1. MgInCu₄ (space group F4̄3m): HSE unit-cell volume (24 atoms) 353.3 Å³, volume per atom 14.72 Å³
2. scandium bromide (space group R3̄): HSE06+D3 unit-cell volume (hexagonal axes, 24 atoms) 764.5 Å³
3. TaNbO₅ (space group Pm): GGA-PBE unit-cell volume (7 atoms) 98.48 Å³, volume per atom 14.07 Å³
4. TiRhPtCu (space group Pmmm): r²SCAN unit-cell volume (Z = 1) 55.20 Å³
5. Pb₂Sn₂S₃Se (space group R3m): PET-MAD-S 1.6 (machine-learned potential) unit-cell volume (hexagonal axes, 24 atoms) 634.3 Å³
6. CaCuO₂ (space group P2₁/m): HSE unit-cell volume 100.8 Å³, number of atoms in the cell 8
7. LaW2As5 (space group P21): r²SCAN+rVV10 unit-cell volume (32 atoms) 680.0 Å³
8. GaAl₄Sb₅ (space group Imm2): MACE-MPA-0 (machine-learned potential) unit-cell volume 597.7 Å³, number of atoms in the cell 20
9. KRbZrCl₄Br₂ (space group I4̄): HSE unit-cell volume (Z = 2) 589.6 Å³, volume per atom 32.76 Å³
10. Cr₂Pt₃ (space group I4/mmm): r²SCAN (remark: doubtful: it relaxed to a cell whose proportions differ from the given one's by over 8%) unit-cell volume (Z = 2) 148.3 Å³
11. Hf₂Ti₃ZnB₈ (space group R3̄m): GGA-PBEsol unit-cell volume (hexagonal axes) 425.5 Å³, number of atoms in the cell 42
12. Cs₂RbInF₆ (space group Fm3̄m): HSE unit-cell volume 869.7 Å³, number of atoms in the cell 40
13. Cu₃Al (space group P4/mmm): r²SCAN unit-cell volume 48.32 Å³, number of formula units Z 1, volume per atom 12.08 Å³
14. HoTl (space group Pm3̄m): r²SCAN unit-cell volume 52.84 Å³, number of atoms in the cell 2, volume per atom 26.42 Å³
15. Pb₂FeNbO₆ (space group P4/mmm): MACE-MPA-0 (machine-learned potential) unit-cell volume 133.7 Å³, number of formula units Z 1, volume per atom 13.37 Å³
16. NbRu₂Mg (space group Fm3̄m): LDA unit-cell volume (Z = 4) 232.3 Å³
17. CsScF₄ (space group P4/mbm): r²SCAN+rVV10 unit-cell volume 208.9 Å³, number of atoms in the cell 12, volume per atom 17.41 Å³
18. K3B6O10Cl (space group R3m): revPBE unit-cell volume (hexagonal axes) 841.8 Å³, number of formula units Z 3
19. Zn₂Ga₂O₅ (space group C2/m): r²SCAN unit-cell volume (Z = 16) 1483 Å³, volume per atom 10.30 Å³
20. Sc2GeSiO7 (space group Cm): GGA-PBEsol unit-cell volume (22 atoms) 262.8 Å³, volume per atom 11.95 Å³
21. rock-salt tin monosulfide: r²SCAN unit-cell volume (8 atoms) 196.2 Å³
22. RhPSe (space group P2₁3): GGA-PBEsol unit-cell volume (Z = 4) 192.9 Å³, volume per atom 16.07 Å³
23. Ag₂CdGeO₄ (space group C2/c): r²SCAN unit-cell volume 424.3 Å³, number of formula units Z 4
24. Cs₂LiAlCl₆ (space group Fm3̄m): r²SCAN+rVV10 unit-cell volume (Z = 4) 997.6 Å³, volume per atom 24.94 Å³
25. BaCuZnIn (space group R3m): BLYP unit-cell volume (hexagonal axes, Z = 3) 331.9 Å³
26. Mo₂FeNi₆ (space group C2/m): r²SCAN unit-cell volume 209.5 Å³, number of atoms in the cell 18, volume per atom 11.64 Å³
27. Ag₂Cu(NO₃)₄ (space group P1̄): r²SCAN unit-cell volume (38 atoms) 477.3 Å³
28. BaLu₂NiO₅ (space group P4/mbm): r²SCAN unit-cell volume (18 atoms) 227.0 Å³
29. Ni₃Sn₂Sb₂ (space group C2/m): MACE-MPA-0 (machine-learned potential) unit-cell volume (14 atoms) 261.5 Å³
30. Sc₃MgPt₂ (space group P4/mmm): r²SCAN unit-cell volume 115.4 Å³, number of atoms in the cell 6
31. lead scandium niobate (space group Pmm2): LDA unit-cell volume 132.1 Å³, number of atoms in the cell 10
32. ZnHg₃Se₂Te₂ (space group Cmm2): BEEF-vdW unit-cell volume 526.5 Å³, number of formula units Z 2